formula  symmetry  system  functional  remark  result
In5AuTe8  C2, no. 5  -  r²SCAN+rVV10  -  Au RMS displacement per axis at 298 K 0.191 Å; In RMS displacement per axis at 298 K 0.135 Å; Te RMS displacement per axis at 298 K 0.132 Å
CH4  I-43m, no. 217  at 2 GPa  vdW-DF3-opt2  doubtful: the pseudopotential, basis or grid may have caused an error  wavenumber of the lowest-lying optical phonon at the Brillouin zone centre (negative if imaginary) 247.0 cm⁻¹
orthorhombic MnP  Pnma  -  r2SCAN  -  interband contribution to ε2 at 3 eV 14; interband contribution to ε2 at 5 eV 14
In2SnBr2Cl2  C2/m  -  r²SCAN+rVV10 shifted to the HSE06 gap  -  refractive index extrapolated to infinite wavelength 2.37; ε∞ 5.60; real refractive index (589 nm) 2.71; Δn(λ → ∞) 0.243; birefringence Δn at 589 nm 0.390; E_onset (direct absorption, α = 1/μm) 2.14 eV